First-principles data

Formula	Space group	Method	Result
Co<sub>2</sub>PdAl<sub>3</sub>	P4/mmm	SevenNet-l3i5 (machine-learned potential)	volume of the unit cell 75.69 Å³; number of atoms in the cell 6; volume per atom 12.61 Å³
Pt<sub>2</sub>PbSb	Pmmn	DFT-r2SCAN	conventional cell volume 172.8 Å³; number of formula units Z 2